| Compound | Space group | System | Method | Remark | Result |
|---|---|---|---|---|---|
| cubic Laves phase YCo$_2$ | - | double counting: fixed, bands: pbesol, kelvin: 600 | PBEsol+DMFT at 600 K with a fixed double counting | - | magnetic-ion share of the DMFT DOS at the gap edge where that share is smaller (0 if gapless or if a wide band sets the gap) 0.00 % |
| F2 Fe2 O8 Pb1 V2 | C2/m | - | r2SCAN+U | - | hole effective mass at 17° from the normal to the ab plane 1.8 m₀; hole effective mass at 17° from the a axis 3.8 m₀; hole eff. mass (b direction) 6.9 m₀ |
| theta-Al2O3 | C2/m | N on O's site next to interstitial H | PBE0 | - | E$_b$ ((N$_\text{O}$-H$_\text{i}$)$^{2+}$ formed from N$_\text{O}^{+}$ + H$_\text{i}^{+}$, positive = bound) -0.30 eV; E$_b$ ((N$_\text{O}$-H$_\text{i}$)$^{0}$ formed from N$_\text{O}^{-}$ + H$_\text{i}^{+}$, positive = bound) 2.14 eV; E$_b$ ((N$_\text{O}$-H$_\text{i}$)$^{2-}$ formed from N$_\text{O}^{-}$ + H$_\text{i}^{-}$, positive = bound) -0.78 eV |
| Ba2 Cu1 O3 | Immm | - | r2SCAN+U | - | magnetization M 0.00 μB/atom |
| CsCl-type CoSi | - | at 300 K | r²SCAN | These force constants put the top of the spectrum at 397 cm⁻¹, where frozen waves give 421, so the fit is doubtful | 100 × F$_{cubic}$/F$_{harmonic}$ at classical thermal displacements 19; percentage contribution of four-phonon processes to the scattering of heat-carrying phonons 7; percentage of lattice thermal conductivity from wave-like tunnelling 1 |
| Al1 Ce2 Ge6 | C2/m | - | r²SCAN | - | relative change in magnetic moment per unit volumetric strain, (dM/M)/(dV/V) 0.65; bulk modulus B 73.7 GPa |
| Mg1 Pd4 Sn5 | C2/m | - | r²SCAN | - | calculated band gap with SOC 0.00 eV |
| C$_4$H$_4$AgF$_4$N$_2$NbO | Cmce | - | r2SCAN+rVV10 | - | electric field gradient V$_{zz}$ at O 1.51 ×10²¹ V/m²; EFG asymmetry (O) 0.59; unsigned quadrupole coupling constant (QCC) of O 0.936 MHz; highest O NQR frequency 0.265 MHz; electric field gradient V$_{zz}$ at N -7.60 ×10²¹ V/m²; EFG asymmetry (N) 0.49 |